Computed values

Compound	Space group	System	Functional	Remark	Result
SrPdTeO6	P312	(0001) surface	r2SCAN meta-GGA	may be polar	surface formation energy 1.85 J m-2
Rb3UPu3S8	R-3m, #166	-	r2SCAN+rVV10	-	magnetization 0.44 T
face-centered cubic Ag(110)/orthorhombic MgSiN2(010) interface	-	-	r2SCAN+rVV10 with HSE06 band edges	this method failed a lab check: a barrier's change between two metals on one substrate	electron Schottky barrier 2.86 eV; hole Schottky barrier 2.72 eV
BaTaSe3 (10-10)	P63/mmc, #194	12.3 Å film	vdW-DF-cx	-	D(E) averaged from about 0.2 eV below to about 0.2 eV above E_F 0.322 states/eV per atom
Ti3W(PO4)6	R3	-	r2SCAN meta-GGA	-	nearest-neighbour bond length d(P–O) 1.51 angstrom; nearest-neighbour bond length d(W–O) 1.88 angstrom; nearest-neighbour bond length d(Ti–O) 1.90 angstrom
Sc4RhCo2Cd	R-3m	-	DFT (PBEsol)	-	atomic volume 16.6 Å3/atom
SrCaAg2	P4/mmm, #123	-	r2SCAN meta-GGA	-	magnitude of e²qQ/h at the Ca site 0.503 MHz; highest pure quadrupole resonance frequency of calcium 0.108 MHz; principal EFG component V_zz at the Ag site -2.88 ×10²¹ V/m²; electric field gradient asymmetry η at the silver nucleus 1
rock-salt lithium hydride	-	H vacancy	r2SCAN with HSE06 band edges	-	zero-phonon energy for hole capture at a centre of charge 0 2.82 eV; structural relaxation energy after a defect of charge 0 captures a hole 0.90 eV; mean energy of the phonons coupled to hole capture by a centre of charge 0 101 meV; lower-bound Huang-Rhys factor for capture of a hole by the defect with charge 0 9.0; classical barrier for nonradiative hole capture in charge state 0 1.01 eV; luminescence band maximum for radiative capture of a hole by the defect with charge 0 1.91 eV